When ZrVO$_{4}$F (C2/m) is calculated with r2SCAN, the C$_{V}$,m at 50 K is 19.6 J/(mol K), the C$_{V}$,m at 100 K is 56.7 J/(mol K), the C$_{V}$,m at 200 K is 105.7 J/(mol K), the C$_{V}$,m at 298 K is 130.2 J/(mol K), the C$_{V}$,m at 600 K is 158.9 J/(mol K) and the C$_{V}$,m at 1000 K is 168.7 J/(mol K).
When cubic Ba₂IrNbO₆ (Fm3̄m) is calculated with r2SCAN, the C$_{V}$,m at 50 K is 37 J/(mol K), the C$_{V}$,m at 100 K is 94 J/(mol K), the C$_{V}$,m at 200 K is 165 J/(mol K), the C$_{V}$,m at 298 K is 200 J/(mol K), the C$_{V}$,m at 600 K is 234 J/(mol K) and the C$_{V}$,m at 1000 K is 244 J/(mol K).
We ran r2SCAN on Ga$_{2}$(SeO$_{4}$)$_{3}$ (R-3) and found that its mean atomic volume V$_{at}$ (T = 300 K) is 13.77 Å^3/atom, its density at 300 K is 4.03 g/cc, its bulk modulus K$_{0}$ in the static approximation is 58 GPa, its bulk modulus (0 K) is 57 GPa, its bulk modulus (300 K) is 56 GPa and its heat capacity C$_{p}$ at 300 K is 304 J/(mol K). Experiment gives it a density of 4.13 g/cm³ (rhombohedral, powder, X-ray density).
When Fe$_{3}$Ir$_{2}$ (C2/m) is calculated with r2SCAN, the E_above_hull is 99 meV/atom, the cohesive energy is 5.74 eV per atom, the Fermi-level density of states is 0.61 per eV per atom, the Sommerfeld parameter γ from the bare DOS at E$_{F}$ is 7.15 mJ/(mol K²), the density is 14.09 g/cc and the ΔH$_{f}$ (incl. SOC) is -0.087 eV per atom.
When TiCo5Ga2 (I4/mmm) is calculated with r2SCAN, the E_above_hull is 97 meV/atom, the cohesive energy is 4.45 eV per atom, the Fermi-level density of states is 0.38 per eV per atom, the Sommerfeld parameter γ from the bare DOS at E$_{F}$ is 7.20 mJ/(mol K²) and the density is 8.35 g/cc.
We ran PBEsol+DMFT on Ni2O3 (Ia-3) and found that its linear specific heat coefficient γ is 46.045 mJ/(mol K²).
We ran PBEsol+DMFT on TiTaAuC (R3m) and found that its linear specific heat coefficient γ is 2.976 mJ/(mol K²).
When schiavinatoite (NbBO$_{4}$) is calculated with r2SCAN, the C$_{V}$,m at 50 K is 3.6 J/(mol K), the C$_{V}$,m at 100 K is 21.6 J/(mol K), the C$_{V}$,m at 200 K is 60.6 J/(mol K), the C$_{V}$,m at 298 K is 88.8 J/(mol K), the C$_{V}$,m at 600 K is 127.2 J/(mol K) and the C$_{V}$,m at 1000 K is 141.0 J/(mol K).
When BaAg$_{4}$Al (P-6m2) is calculated with r2SCAN, the E_above_hull is 64 meV/atom, the cohesive energy is 3.02 eV per atom, the Fermi-level density of states is 0.48 per eV per atom, the Sommerfeld parameter γ from the bare DOS at E$_{F}$ is 6.84 mJ/(mol K²) and the density is 7.34 g/cc.
We ran harmonic phonons (r²SCAN, with PBEsol+U's Born charges) on UNbO$_{5}$ (Pbcm) (element: O) and found that its r2SCAN ratio of the top to the bottom of the first phonon gap (1 if gapless) is 1, its ZPVE (r²SCAN) is 62.4 meV/atom, its r2SCAN vibrational entropy at 298 K is 150.5 J/(mol K), its C$_{V}$(298 K) from r2SCAN harmonic phonons is 137.9 J/(mol K), its mean vibration frequency of oxygen atoms with the r²SCAN meta-GGA is 390 cm^-1 and its r²SCAN average force constant of oxygen is 190 N/m.
When VPd$_{9}$Au$_{2}$ (P4/mmm) is calculated with r2SCAN, the E_above_hull is 14 meV/atom, the cohesive energy is 4.18 eV per atom, the Fermi-level density of states is 1.04 per eV per atom, the Sommerfeld parameter γ from the bare DOS at E$_{F}$ is 29.5 mJ/(mol K²), the density is 12.77 g/cc and the ΔH$_{f}$ (incl. SOC) is -0.153 eV per atom.
We ran r2SCAN on Rb$_{6}$Si$_{2}$O$_{7}$ (P2$_{1}$/c) and found that its C$_{V}$,m at 50 K is 116 J/(mol K), its C$_{V}$,m at 100 K is 194 J/(mol K), its C$_{V}$,m at 200 K is 262 J/(mol K), its C$_{V}$,m at 298 K is 300 J/(mol K), its C$_{V}$,m at 600 K is 346 J/(mol K) and its C$_{V}$,m at 1000 K is 363 J/(mol K).
We ran PBEsol+DMFT on V$_{2}$WNb$_{2}$ (R-3m) (fixed V$_{2}$WMn$_{2}$ cell) and found that its linear specific heat coefficient γ is 12.855 mJ/(mol K²).
We ran r²SCAN+rVV10 on RbAuCl$_{4}$ (C2/c) and found that its C$_{V}$,m at 50 K is 66.0 J/(mol K), its C$_{V}$,m at 100 K is 102.6 J/(mol K), its C$_{V}$,m at 200 K is 131.4 J/(mol K), its C$_{V}$,m at 298 K is 140.4 J/(mol K), its C$_{V}$,m at 600 K is 147.0 J/(mol K) and its C$_{V}$,m at 1000 K is 148.8 J/(mol K).
When Mn2VS4 (P-1) is calculated with r2SCAN, the C$_{V}$,m at 50 K is 30.1 J/(mol K), the C$_{V}$,m at 100 K is 84.0 J/(mol K), the C$_{V}$,m at 200 K is 139.3 J/(mol K), the C$_{V}$,m at 298 K is 156.8 J/(mol K), the C$_{V}$,m at 600 K is 170.1 J/(mol K) and the C$_{V}$,m at 1000 K is 172.9 J/(mol K).
When MgTaRu$_{2}$ (P4/mmm) is calculated with PBEsol+DMFT, the linear specific heat coefficient γ is 5.000 mJ/(mol K²).
We ran r2SCAN on Na$_{3}$AmTa$_{4}$O$_{12}$ (Amm2) and found that its E_above_hull is 0.0 meV/atom, its cohesive energy is 6.51 eV per atom, its Fermi-level density of states is 0.16 per eV per atom, its Sommerfeld parameter γ from the bare DOS at E$_{F}$ is 7.8 mJ/(mol K²), its density is 8.39 g/cc and its ΔH$_{f}$ (incl. SOC) is -2.930 eV per atom.
We ran r2SCAN on V$_{4}$BC$_{2}$ (Cmcm) and found that its E_above_hull is 52 meV/atom, its cohesive energy is 6.38 eV per atom, its Fermi-level density of states is 0.45 per eV per atom, its Sommerfeld parameter γ from the bare DOS at E$_{F}$ is 7.42 mJ/(mol K²) and its density is 5.76 g/cc.
We ran r2SCAN on Li$_{2}$Ti$_{2}$RhIrGa$_{2}$ (P-4m2) and found that its E_above_hull is 0.0 meV/atom, its cohesive energy is 4.52 eV per atom, its Fermi-level density of states is 0.66 per eV per atom, its Sommerfeld parameter γ from the bare DOS at E$_{F}$ is 12.40 mJ/(mol K²), its density is 8.10 g/cc and its ΔH$_{f}$ (incl. SOC) is -0.677 eV per atom.
When Cr4CoNiB4 (Pmmm) (+1% biaxial strain in the (100) plane) is calculated with PBEsol+DMFT, the linear specific heat coefficient γ is 23.72 mJ/(mol K²).
We ran r2SCAN on AgCu$_{2}$GeF$_{8}$ (P-1) and found that its E_above_hull is 80 meV/atom, its cohesive energy is 3.74 eV per atom, its Fermi-level density of states is 0.38 per eV per atom, its Sommerfeld parameter γ from the bare DOS at E$_{F}$ is 10.7 mJ/(mol K²) and its density is 4.93 g/cc.
We ran r2SCAN on Ca$_{2}$IrPd$_{3}$Sn$_{4}$ (P-4m2) and found that its E_above_hull is 36 meV/atom, its cohesive energy is 4.30 eV per atom, its Fermi-level density of states is 0.42 per eV per atom, its Sommerfeld parameter γ from the bare DOS at E$_{F}$ is 9.9 mJ/(mol K²), its density is 8.10 g/cc and its ΔH$_{f}$ (incl. SOC) is -0.633 eV per atom.
We ran r²SCAN+rVV10 on Rb$_{2}$Ba$_{3}$Cu$_{2}$Sb$_{2}$S$_{10}$ (C2/m) and found that its C$_{V}$,m at 50 K is 190 J/(mol K), its C$_{V}$,m at 100 K is 319 J/(mol K), its C$_{V}$,m at 200 K is 414 J/(mol K), its C$_{V}$,m at 298 K is 445 J/(mol K), its C$_{V}$,m at 600 K is 466 J/(mol K) and its C$_{V}$,m at 1000 K is 471 J/(mol K).
We ran r²SCAN+rVV10 on amorphous As$_{7}$Sb$_{9}$Se$_{84}$ (remark: a learned potential made the glass) and found that its vibrational entropy (300 K) is 5.36 k_B per atom and its zero-point vibrational energy is 23.8 meV/atom.
We ran r2SCAN on HfZr2Ir2CuAl3 (Amm2) and found that its E_above_hull is 39 meV/atom, its cohesive energy is 6.01 eV per atom, its Fermi-level density of states is 0.27 per eV per atom, its Sommerfeld parameter γ from the bare DOS at E$_{F}$ is 5.67 mJ/(mol K²), its density is 9.69 g/cc and its ΔH$_{f}$ (incl. SOC) is -0.822 eV per atom.
We ran r²SCAN+rVV10 on amorphous Ge$_{36}$As$_{20}$Te$_{19}$Se$_{25}$ (remark: a learned potential made the glass) and found that its vibrational entropy (300 K) is 4.91 k_B per atom and its zero-point vibrational energy is 26.1 meV/atom.
We ran r2SCAN on Sc$_{2}$CuSn$_{6}$ (Cmmm) and found that its E_above_hull is 76 meV/atom, its cohesive energy is 3.79 eV per atom, its Fermi-level density of states is 0.32 per eV per atom, its Sommerfeld parameter γ from the bare DOS at E$_{F}$ is 6.75 mJ/(mol K²), its density is 6.95 g/cc and its ΔH$_{f}$ (incl. SOC) is -0.283 eV per atom.
When BaRh$_{2}$Ga$_{2}$ (I4/mmm) is calculated with r2SCAN, the E_above_hull is 37 meV/atom, the cohesive energy is 4.43 eV per atom, the Fermi-level density of states is 0.29 per eV per atom, the Sommerfeld parameter γ from the bare DOS at E$_{F}$ is 3.40 mJ/(mol K²) and the density is 7.73 g/cc.
When TaMnIrNi (Pmmm) is calculated with PBEsol+DMFT, the linear specific heat coefficient γ is 35.296 mJ/(mol K²).
We ran r²SCAN+rVV10 on AgHgSI (Pmma) and found that its vibrational entropy at 50 K is 56.4 J/(mol K), its vibrational entropy at 100 K is 103.2 J/(mol K), its vibrational entropy at 200 K is 162.0 J/(mol K), its vibrational entropy at 298 K is 199.2 J/(mol K), its vibrational entropy at 600 K is 267.2 J/(mol K) and its vibrational entropy at 1000 K is 318.0 J/(mol K).
We ran r²SCAN+rVV10 on amorphous 87.6SiO$_{2}$·6.7B$_{2}$O$_{3}$·5.6Al$_{2}$O$_{3}$ (remark: a learned potential made the glass; the cells have voids) and found that its vibrational entropy (300 K) is 1.70 k_B per atom and its zero-point vibrational energy is 106 meV/atom.
We ran r2SCAN on TiRh$_{5}$Al$_{4}$ (P4/mmm) and found that its E_above_hull is 33 meV/atom, its cohesive energy is 5.72 eV per atom, its Fermi-level density of states is 0.35 per eV per atom, its Sommerfeld parameter γ from the bare DOS at E$_{F}$ is 8.2 mJ/(mol K²) and its density is 8.22 g/cc.